Simulation summary

Formula, Space group, System, Theory, Result
SrTm2O4, Pnma, -, DFT-r2SCAN, vibrational entropy (50 K) 12.6 J/(mol K); vibrational entropy (100 K) 44.8 J/(mol K); vibrational entropy (200 K) 111.3 J/(mol K); vibrational entropy (298 K) 165.2 J/(mol K); vibrational entropy (600 K) 275.1 J/(mol K); vibrational entropy (1000 K) 361.9 J/(mol K)
CrIr5(110), #38, thickness t = 4.6 Å, PBEsol+DMFT, electronic heat capacity coefficient γ 18.774 mJ/(mol K²)